AlHSe [Pnnm] by r²SCAN+rVV10 => hole density of states mass 1.9 m_e, effective density of valence states at 300 K 6.5e+19 per cm³, distance to the next valence band 0.20 eV
ZrGeTe3Se [Cmc21] by r²SCAN+rVV10 => hole density of states mass 0.63 m_e, effective density of valence states at 300 K 1.3e+19 per cm³, distance to the next valence band 0.25 eV